DFT results

Within r2SCAN+rVV10, monoclinic ordered Ba0.5Ca2.5As2 in C2/m is found to have a bulk modulus of elasticity of 23.9 GPa.
AgTi2S4 in C2/m was studied in r2SCAN meta-GGA, where its bulk modulus of elasticity equals 56.3 GPa.
hexagonal La10Ga3Ge3 (lanthanum gallium germanide) in P-62m was studied in r2SCAN meta-GGA, where its bulk modulus of elasticity equals 45.4 GPa.
BaLaZrN3 in P21/m was studied in r2SCAN meta-GGA, where its bulk modulus of elasticity equals 105 GPa.
Within r2SCAN meta-GGA, YbNi4B in P6/mmm is found to have a bulk modulus of elasticity of 166 GPa.
cubic intermetallic Ba2Sr6Pt in Fm-3m was studied in r2SCAN meta-GGA, where its bulk modulus of elasticity equals 12.5 GPa.
monoclinic ZnAl2Te2Se2 in C2 was studied in r2SCAN+rVV10, where its bulk modulus of elasticity equals 41.6 GPa.
Within r2SCAN meta-GGA, orthorhombic ScZrP (scandium zirconium phosphide) in Pnma is found to have a bulk modulus of elasticity of 121 GPa.
Within r2SCAN+rVV10, orthorhombic Ba2TiAs3 (barium titanium arsenide) in Cmcm is found to have a bulk modulus of elasticity of 49.7 GPa.
Sc2RuGa3 in P63/mmc was studied in r2SCAN meta-GGA, where its bulk modulus of elasticity equals 118 GPa.
Within r2SCAN meta-GGA, La3Cu2Zn2Si4 in Immm is found to have a bulk modulus of elasticity of 90.2 GPa.
Within r2SCAN meta-GGA, Sm2Rh3Ge5 in Ibam is found to have a bulk modulus of elasticity of 132 GPa.
Within r2SCAN meta-GGA, orthorhombic Ba2CaCu4O8 (barium calcium copper oxide) in Cmmm is found to have a bulk modulus of elasticity of 98.4 GPa.
Within r2SCAN+rVV10, InGeTe3 in R-3 is found to have a bulk modulus of elasticity of 22.6 GPa.
monoclinic BiSe2 (bismuth selenide) in C2/m was studied in r2SCAN+rVV10, where its bulk modulus of elasticity equals 46.9 GPa.
tetragonal intermetallic YZrZn2 in P4/mmm was studied in r2SCAN meta-GGA, where its bulk modulus of elasticity equals 81.7 GPa.
monoclinic intermetallic Y2Ni2Al3 in C2/m was studied in r2SCAN meta-GGA, where its bulk modulus of elasticity equals 95.9 GPa.
LaAl12O19 in P63mc was studied in r2SCAN meta-GGA, where its bulk modulus of elasticity equals 205 GPa.
hexagonal intermetallic Hf3Zr3CoAl2 in P-62m was studied in r2SCAN meta-GGA, where its bulk modulus of elasticity equals 114 GPa.
tetragonal ZrCoBC in P4/nmm was studied in r2SCAN meta-GGA, where its bulk modulus of elasticity equals 242 GPa.
Sr7In3O2 in Cmmm was studied in r2SCAN meta-GGA, where its bulk modulus of elasticity equals 40.1 GPa.